graphite (carbon) [No. 194]
functional: r²SCAN+rVV10
remark: without LO-TO splitting
maximum zone-center phonon frequency (no LO-TO splitting): 1598 1/cm
lab value: highest zone-centre phonon = 1588 cm⁻¹ (graphite, E2u intralayer mode, IR active, infrared reflectance)

intermetallic Ag5Sn [No. 12]
functional: r2SCAN
elastic stiffness C11: 137 GPa
elastic stiffness C12: 79.5 GPa
elastic stiffness C13: 67.7 GPa
elastic stiffness C22: 137 GPa
elastic stiffness C23: 66.6 GPa
elastic stiffness C33: 146 GPa

Fm-3m Al(110)/Pnma Ca3AsN(100)
functional: r²SCAN+rVV10
remark: this method failed a lab check: work of separation
ideal work of separation: 1.62 J/m^2

CaPtGe [P213], (001) surface, 12.9 Å film
functional: MS-PBEl
near-Fermi-level density of states (DOS, window half-width ≈ 0.2 eV): 0.456 states/eV per atom